rigid-ion Morse (force field) run on Sr6ZrO8 in Fm-3m finished: unit-cell volume (Z = 4) = 1063 Å³, volume per atom = 17.72 Å³
PET-OMat-S (machine-learned potential) run on Cs3RbMg4P4 in I4mm finished: unit-cell volume = 710.0 Å³, number of formula units Z = 2